Formula  Symmetry  Functional  Remark  Alloy formation enthalpy from the R-3m parent compounds NaCoO2 and NaInO2 [meV/atom]
Na3InCo2O6  C2/m  LDA+U  doubtful: it includes the strain energy of another functional's geometry  61.69